DFT results

## BaPdPtAl₂ (space group P4/nmm)
r²SCAN results
remark: metallic, and in good metals electrons carry most of the heat
Pugh's ratio B/G: 4.61
P-wave velocity VP: 3.73 km s⁻¹
transverse speed of sound: 1.53 km s⁻¹
average sound velocity: 1.73 km s⁻¹
Debye characteristic temperature: 186 K
minimum lattice contribution to the thermal conductivity: 0.49 W/mK